With PET-OMat-S+D3(BJ) (machine-learned potential), we obtain for Cs2PbGeCl6 in Fm-3m a volume of the conventional unit cell of 1309 Å³, a number of atoms in the cell of 40 and a volume per atom of 32.72 Å³. Calculations on Nb4N5 in I4/m with PBE yield a unit cell volume (18 atoms) of 203.8 Å³. Calculations on Zr3TiN4 in Pm-3m with PBE yield a cell volume V of 92.26 Å³, a number of formula units Z of 1 and a volume per atom of 11.53 Å³. Calculations on Ni2AgIr4 in Imm2 with PET-OMat-S (machine-learned potential) yield a unit cell volume (Z = 2) of 196.0 Å³ and a volume per atom of 14.00 Å³. Calculations on Ag5Cu3 in Amm2 with PBEsol yield a cell volume of 235.0 Å³ and a number of formula units Z of 2. Calculations on NiRhIr in I4mm with r2SCAN yield a volume of the unit cell of 77.22 Å³ and a number of atoms in the cell of 6. With CHGNet 0.3.0 (machine-learned potential), we obtain for NiCo3Si8 in Cmmm a unit cell volume of 311.2 Å³, a number of formula units Z of 2 and a volume per atom of 12.96 Å³. Calculations on C40 VSi2 in P6422 with LDA yield a unit cell volume of 109.6 Å³, a number of atoms in the cell of 9 and a volume per atom of 12.18 Å³. With r2SCAN, we obtain for MgNi4Al3 in P4/mmm a cell volume V (Z = 1) of 98.16 Å³. With PBEsol, we obtain for HfTa2Si2 in P4/mbm a cell volume (Z = 2) of 160.3 Å³. With r2SCAN+rVV10, we obtain for Zr4Zn2N in Fd-3m a cell volume V (112 atoms) of 1908 Å³. Calculations on coesite (SiO2) in C2/c with r2SCAN yield a cell volume V (48 atoms) of 550.1 Å³.